Compound, Space group, System, Theory, ε(3+/2+) − Ev [eV], Ec − ε(3+/2+) [eV], ε(2+/+) − Ev [eV], Ec − ε(2+/+) [eV], ε(+/0) − Ev [eV], Donor ionization energy (+/0) [eV]
SrSi₇N₁₀, Pc, "C_N center, site 2a at 0.63 0.13 0.3", r2SCAN with HSE06 band edges, 0.77, 4.55, 0.96, 4.36, 0.99, 4.33